HSE06 predicts that Ca4Sn2Se7S [Pm, #6] has an average distance from S to its 5 nearest neighbors of 2.794 Å and an average distance from Se to its 5 nearest neighbors of 2.950 Å.